DFT results

According to r2SCAN, LaAgW₂O₈ (silver lanthanum tungstate) (#12) (remark: has imaginary modes; without LO-TO splitting) has an ω_max(Γ) of 936 cm⁻¹.